Simulation summary

SrLaCuAlO$_{5}$ (space group Pbcm) | r2SCAN+U | E above hull: 32 meV/atom | theoretical density: 5.52 g/cm³
Y$_{4}$ScAg$_{5}$ (space group P4/mmm) | DFT-r2SCAN | hyperbolic bandwidth: 0.00 eV | interband ε$_{2}$ averaged over 800–2500 nm: 28